Task: estimate the r²SCAN result for BaRh4Si4 [#87].
Answer: lightness (L*) 77, color coordinate a* 1, CIELAB b* (+ yellow, − blue) 5 and C*ab 5

Task: estimate the r²SCAN result for Y3Rh5B2 [#127].
Answer: lightness (L*) 76, color coordinate a* 1, CIELAB b* (+ yellow, − blue) 10 and C*ab 10

Task: estimate the r²SCAN result for MgZn4Al2 [#139].
Answer: lightness (L*) 93, color coordinate a* 0.00, CIELAB b* (+ yellow, − blue) 0.00 and C*ab 0.00

Task: estimate the r²SCAN+rVV10 result for PtTeCl [#131].
Answer: lightness (L*) 77, color coordinate a* -4, CIELAB b* (+ yellow, − blue) 5 and C*ab 6

Q: What does r²SCAN give for Sr2Pt4Zn5 [#69]?
A: The lightness (L*) is 80, the color coordinate a* is 0.00, the CIELAB b* (+ yellow, − blue) is 5 and the C*ab is 5.

Q: What does r²SCAN give for Ni5Ga2Si [#139]?
A: The lightness (L*) is 80, the color coordinate a* is 1, the CIELAB b* (+ yellow, − blue) is 9 and the C*ab is 9.

Task: estimate the r²SCAN result for Y3Rh2Ir7 [#166].
Answer: lightness (L*) 84, color coordinate a* -2, CIELAB b* (+ yellow, − blue) 5 and C*ab 6

Task: estimate the r²SCAN result for La2RuPt3Si4 [#115].
Answer: lightness (L*) 74, color coordinate a* 1, CIELAB b* (+ yellow, − blue) 1 and C*ab 2

Q: What does r²SCAN+rVV10 give for BaBiSb [#63]?
A: The lightness (L*) is 70, the color coordinate a* is 6, the CIELAB b* (+ yellow, − blue) is 4 and the C*ab is 8.

Task: estimate the r²SCAN result for Ca2PdZn4Ga3 [#115].
Answer: lightness (L*) 83, color coordinate a* -4, CIELAB b* (+ yellow, − blue) 7 and C*ab 8

Q: What does r²SCAN give for Sr3In4Sn2 [#12]?
A: The lightness (L*) is 81, the color coordinate a* is -2, the CIELAB b* (+ yellow, − blue) is -2 and the C*ab is 3.

Task: estimate the r²SCAN+rVV10 result for Ac2Rh2I [#187].
Answer: lightness (L*) 75, color coordinate a* 2, CIELAB b* (+ yellow, − blue) 3 and C*ab 3

Task: estimate the r²SCAN result for CaLa2SiN [#123].
Answer: lightness (L*) 68, color coordinate a* 1, CIELAB b* (+ yellow, − blue) -5 and C*ab 5

Q: What does r²SCAN give for ZnInSn2 [#123]?
A: The lightness (L*) is 95, the color coordinate a* is 0.00, the CIELAB b* (+ yellow, − blue) is 0.00 and the C*ab is 0.00.

Q: What does r²SCAN give for LaPdAs [#187]?
A: The lightness (L*) is 74, the color coordinate a* is 6, the CIELAB b* (+ yellow, − blue) is 2 and the C*ab is 6.

Q: What does r²SCAN give for Ca3Ni2As3 [#63]?
A: The lightness (L*) is 61, the color coordinate a* is 3, the CIELAB b* (+ yellow, − blue) is 0.00 and the C*ab is 3.

Task: estimate the r²SCAN result for Sr2Ag6P5 [#139].
Answer: lightness (L*) 65, color coordinate a* -1, CIELAB b* (+ yellow, − blue) -2 and C*ab 3

Q: What does r²SCAN give for In3Ga8Sn3 [#71]?
A: The lightness (L*) is 93, the color coordinate a* is 0.00, the CIELAB b* (+ yellow, − blue) is 0.00 and the C*ab is 0.00.

Q: What does r²SCAN give for WMoMn2P4 [#187]?
A: The lightness (L*) is 76, the color coordinate a* is 0.00, the CIELAB b* (+ yellow, − blue) is 1 and the C*ab is 1.

Q: What does r²SCAN give for Ca2Pt3CuSi4 [P-4m2]?
A: The lightness (L*) is 82, the color coordinate a* is 1, the CIELAB b* (+ yellow, − blue) is 13 and the C*ab is 13.

Q: What does r²SCAN give for Sc5NiPd4 [#123]?
A: The lightness (L*) is 70, the color coordinate a* is 7, the CIELAB b* (+ yellow, − blue) is 20 and the C*ab is 21.

Q: What does r²SCAN give for Nb6WAl [#38]?
A: The lightness (L*) is 83, the color coordinate a* is 0.00, the CIELAB b* (+ yellow, − blue) is 7 and the C*ab is 7.

Task: estimate the r²SCAN result for LiTbGe [#189].
Answer: lightness (L*) 76, color coordinate a* 1, CIELAB b* (+ yellow, − blue) -3 and C*ab 3

Task: estimate the r²SCAN result for Hf4MnIn3 [#123].
Answer: lightness (L*) 74, color coordinate a* 1, CIELAB b* (+ yellow, − blue) 0.00 and C*ab 1

Q: What does r²SCAN+rVV10 give for Pd3RhTe8 [#12]?
A: The lightness (L*) is 87, the color coordinate a* is -1, the CIELAB b* (+ yellow, − blue) is 2 and the C*ab is 2.

Task: estimate the r²SCAN result for LaIn6Bi [#65].
Answer: lightness (L*) 89, color coordinate a* 1, CIELAB b* (+ yellow, − blue) 2 and C*ab 2

Task: estimate the r²SCAN result for TmPtGe2 [#71].
Answer: lightness (L*) 75, color coordinate a* 0.00, CIELAB b* (+ yellow, − blue) 0.00 and C*ab 0.00

Q: What does r²SCAN give for LaMn2Ir3 [#191]?
A: The lightness (L*) is 82, the color coordinate a* is 0.00, the CIELAB b* (+ yellow, − blue) is 6 and the C*ab is 6.

Task: estimate the r²SCAN result for ScMn4P2 [#136].
Answer: lightness (L*) 77, color coordinate a* 0.00, CIELAB b* (+ yellow, − blue) 3 and C*ab 3

Q: What does r²SCAN give for TiTa5C6 [#12]?
A: The lightness (L*) is 72, the color coordinate a* is 9, the CIELAB b* (+ yellow, − blue) is 17 and the C*ab is 19.

Task: estimate the r²SCAN result for CaZrAl4 [F-43m].
Answer: lightness (L*) 81, color coordinate a* 0.00, CIELAB b* (+ yellow, − blue) 0.00 and C*ab 0.00

Q: What does r²SCAN+rVV10 give for Ba2Cd [#139]?
A: The lightness (L*) is 78, the color coordinate a* is 2, the CIELAB b* (+ yellow, − blue) is 8 and the C*ab is 8.